- KLiS (space group P4/nmm): r2SCAN+rVV10 bulk modulus B0 32 GPa
- Bi2Sb2Te3 (space group No. 166): r2SCAN+D4 bulk modulus B0 31 GPa
- K(IF5)2(HF2) (space group No. 140): DFT (r2SCAN) bulk modulus B0 20 GPa
- GeSc4STe6 (space group No. 164): rVV10 bulk modulus B0 34 GPa
- ZnTi2VN2 (space group P63/mmc): DFT (PBEsol) bulk modulus B0 180 GPa
- SrY3Al8 (space group No. 160): DFT (r2SCAN) bulk modulus B0 75 GPa
- Bi6SnSe10 (space group No. 166): r2SCAN+rVV10 bulk modulus B0 35 GPa
- Ce2PbH2 (space group No. 139): DFT (r2SCAN) bulk modulus B0 54 GPa
- CoNi3Al4 (space group P4/mmm): DFT (r2SCAN) bulk modulus B0 177 GPa
- CuNb2CS2 (space group No. 156): DFT (r2SCAN) bulk modulus B0 164 GPa
- HoCrB4 (space group No. 55): DFT (r2SCAN) bulk modulus B0 209 GPa
- EuLiSF (space group P4/nmm): DFT (r2SCAN) bulk modulus B0 56 GPa
- Ni3Sn4 (space group No. 166): DFT (r2SCAN) bulk modulus B0 112 GPa
- MnNiAl2 (space group No. 123): DFT (r2SCAN) bulk modulus B0 113 GPa
- SrIr2CuGa4 (space group No. 166): DFT (r2SCAN) bulk modulus B0 89 GPa
- Y2ScTe4 (space group No. 12): DFT (r2SCAN) bulk modulus B0 40 GPa
- Zr2Co2NiCuAl2 (space group No. 160): DFT (PBEsol) bulk modulus B0 166 GPa
- Ba2CrPaS6 (space group No. 14): DFT (r2SCAN) bulk modulus B0 72 GPa
- RbLi2ScAs2 (space group P-3m1): DFT-LDA bulk modulus B0 43 GPa
- Ga2GeTe (space group I-42d): r2SCAN+rVV10 bulk modulus B0 56 GPa
- LaH2Br (space group No. 166): r2SCAN+D3(BJ) bulk modulus B0 34 GPa
- Ba2ZnSnS5 (space group No. 36): r2SCAN+rVV10 bulk modulus B0 46 GPa
- NaVO2 (space group No. 13): SevenNet-0 (machine-learned potential) bulk modulus B0 100 GPa
- LaGdGa2Al6 (space group Amm2): DFT (r2SCAN) bulk modulus B0 78 GPa